When intermetallic MgZn (space group P63/mmc) is calculated with PBE, the cell volume is 218.1 Å³ and the number of formula units Z is 6.

We ran PET-OMat-S (machine-learned potential) on MgNi6As4 (magnesium nickel arsenide) (space group P-6m2) and found that its cell volume is 150.4 Å³ and its number of formula units Z is 1.

When In2Bi (space group P6/mmm) is calculated with PBE, the cell volume is 88.65 Å³ and the number of formula units Z is 1.

When Ca2LaTi2N5 (calcium lanthanum titanium nitride) (space group I4/mmm) is calculated with r2SCAN, the cell volume is 290.2 Å³, the number of formula units Z is 2 and the volume per atom is 14.51 Å³.

We ran r2SCAN on Sr2Rh5B4 (strontium rhodium boride) (space group Fmmm) and found that its cell volume (44 atoms) is 627.4 Å³.

We ran r2SCAN on Cd2GeTe4 (space group I-4) and found that its cell volume is 472.8 Å³, its number of atoms in the cell is 14 and its volume per atom is 33.77 Å³.

When Cu8CoGa7O16 (copper cobalt gallium oxide) (space group P1) is calculated with r2SCAN, the cell volume (32 atoms) is 374.7 Å³ and the volume per atom is 11.71 Å³.

When Sr7PbO8 (space group Fm-3m) is calculated with HSE06, the cell volume is 1100 Å³, the number of atoms in the cell is 64 and the volume per atom is 17.18 Å³.

We ran PBEsol on Mg4ZnS5 (magnesium zinc sulfide) (space group R-3m) and found that its cell volume (hexagonal axes) is 512.3 Å³, its number of atoms in the cell is 30 and its volume per atom is 17.08 Å³.

We ran r2SCAN on Ni8GaSb2 (space group C2/m) and found that its cell volume (Z = 2) is 278.3 Å³.

When BiInO2S (space group P4mm) is calculated with BEEF-vdW, the cell volume is 96.15 Å³ and the number of formula units Z is 1.

When CsRbBr2F2 (space group I4mm) is calculated with B3LYP+SOC, the cell volume is 374.6 Å³, the number of atoms in the cell is 12 and the volume per atom is 31.22 Å³.

We ran r2SCAN on InGa5PSb5 (space group Pmm2) and found that its cell volume (Z = 1) is 339.1 Å³.

We ran r2SCAN on Tb2Ti2O5S2 (space group I4/mmm) and found that its cell volume (22 atoms) is 327.6 Å³ and its volume per atom is 14.89 Å³.

When åkermanite (Ca2MgSi2O7) is calculated with r²SCAN+D3, the cell volume is 301.0 Å³ and the number of atoms in the cell is 24.

We ran PBEsol on SrAuSbSe3 (space group P21/m) and found that its cell volume (12 atoms) is 297.2 Å³.